* Pm-3m NbRh3(110) on Pmc21 ScAlN2(110) [wurtzite (10-10)]: r2SCAN+rVV10 minimum distance across the interface d_min 2.05 Å, potential step due to the interface dipole 1.13 eV
* Fd-3m TiW(100) [bcc (100)] on Pnma SrCO3(101): r2SCAN+rVV10 minimum distance across the interface d_min 2.08 Å, potential step due to the interface dipole 2.12 eV
* cubic TaN(100)/trigonal BaMg₂Sb₂(10-11): r2SCAN+rVV10 minimum distance across the interface d_min 2.19 Å, potential step due to the interface dipole 0.34 eV
* P63/mmc Zr(10-10) on Pm-3m CsPbF3(100): r2SCAN+rVV10 minimum distance across the interface d_min 1.99 Å, potential step due to the interface dipole 0.11 eV